Simulation summary

Formula & Symmetry & Functional & Result \\
\hline
CaNi$_2$Si & R$\bar{3}$m & r²SCAN & Ni–Si nearest-neighbor distance 2.32 Å; Ca–Ni nearest-neighbor distance 2.81 Å \\
TlAgSe & Pnma & r²SCAN & Ag–Se nearest-neighbor distance 2.67 Å; Tl–Se nearest-neighbor distance 3.25 Å \\